Calculated properties

V4Mo3Fe in P4/mmm
functional: r2SCAN meta-GGA
states at the Fermi level: 0.59 per eV per atom